Computed values

When monoclinic Hf3VN in C2/m, #12 is calculated with PET-OMAD-S (machine-learned potential), the cell volume V (Z = 4) is 330.8 Å³ and the volume per atom is 16.54 Å³.
When hexagonal Ti3Al (trititanium aluminide) in P63/mmc, #194 is calculated with HISS, the cell volume V (Z = 2) is 130.4 Å³.
When orthorhombic ZnF2 (zinc(II) fluoride) in Pbcn, #60 is calculated with r2SCAN+rVV10, the cell volume V is 134.8 Å³ and the number of formula units Z is 4.
We ran DFT-PBEsol on Y2V2O7 in I-4m2 and found that its cell volume V is 496.8 Å³ and its number of atoms in the cell is 44.
We ran DFT (r2SCAN) on hexagonal NiP (nickel monophosphide) in P63/mmc, #194 and found that its cell volume V is 49.24 Å³ and its number of atoms in the cell is 4.
When tetragonal Ti4TaC5 in I4/m, #87 is calculated with DFT (r2SCAN), the cell volume V (20 atoms) is 206.8 Å³.
We ran DFT-PBEsol on rhombohedral PbTiO3 (lead(II) titanate) in R3m, #160 and found that its cell volume V (hexagonal axes, Z = 3) is 185.1 Å³.
When trigonal Ta2Se3S in P3m1, #156 is calculated with PBE+D3(BJ), the cell volume V is 122.3 Å³, the number of formula units Z is 1 and the volume per atom is 20.39 Å³.
We ran vdW-DF-C09 on tetragonal SrMg2H6 in P4/mmm, #123 and found that its cell volume V is 114.6 Å³ and its number of atoms in the cell is 9.
We ran SCAN+rVV10 on tetragonal CuAl3As2Se2 in P-4m2, #115 and found that its cell volume V (8 atoms) is 176.0 Å³.
We ran r2SCAN+rVV10 on monoclinic Sr4Ge2Bi5 in P2/m, #10 and found that its cell volume V is 353.6 Å³ and its number of atoms in the cell is 11.
When tetragonal La2Au2Sn in P4/mbm, #127 is calculated with DFT (r2SCAN), the cell volume V is 267.2 Å³ and the number of atoms in the cell is 10.
When hexagonal V5S6 in P6322, #182 is calculated with DFT (r2SCAN), the cell volume V (22 atoms) is 343.6 Å³ and the volume per atom is 15.62 Å³.
When trigonal Nb2W3Ta4 in P-3m1, #164 is calculated with DFT-PBEsol, the cell volume V is 151.3 Å³ and the number of atoms in the cell is 9.
We ran MACE-MPA-0 (machine-learned potential) on orthorhombic YScAlN3 in Imm2, #44 and found that its cell volume V (12 atoms) is 140.6 Å³.
We ran MACE-MPA-0 (machine-learned potential) on hexagonal Ti4AuAsP2 in P-6m2, #187 and found that its cell volume V (8 atoms) is 134.1 Å³.
We ran DFT-PBE on trigonal InGa4AlAs6 in P3m1, #156 and found that its cell volume V (Z = 1) is 296.4 Å³.
When triclinic AgBiP2S6 in P-1, #2 is calculated with HSE06+D3, the cell volume V (20 atoms) is 414.4 Å³ and the volume per atom is 20.72 Å³.
When CsAuCl2 in R-3m is calculated with DFT-PBE, the cell volume V (hexagonal axes, 12 atoms) is 437.2 Å³ and the volume per atom is 36.43 Å³.
We ran DFT (r2SCAN) on Mg5VRh6 in Cmmm and found that its cell volume V (Z = 2) is 347.0 Å³.
When tetragonal Sr3O2Se in I4/mmm, #139 is calculated with MACE-MPA-0 (machine-learned potential), the cell volume V (12 atoms) is 278.7 Å³ and the volume per atom is 23.23 Å³.
We ran DFT (LDA) on orthorhombic ZnGaSnSb3 in Imm2, #44 and found that its cell volume V is 360.0 Å³, its number of formula units Z is 2 and its volume per atom is 30.00 Å³.
When trigonal SrCa2Te3 in P-3m1, #164 is calculated with optB88-vdW, the cell volume V is 204.0 Å³ and the number of atoms in the cell is 6.
We ran PET-MAD-S 1.6 (machine-learned potential) on Ba2SnGeF12 in C2/m and found that its cell volume V is 463.3 Å³ and its number of atoms in the cell is 32.